* CaLaRh2 (P4/mmm): r2SCAN magnitude of e²qQ/h at the La site 4.90 MHz, highest zero-field quadrupole resonance frequency of the La nuclei 1.05 MHz, principal EFG component V$_{zz}$ at the Rh site -5.41 ×10²¹ V/m², (V$_{xx}$ − V$_{yy}$)/V$_{zz}$ at the Rh site 0.32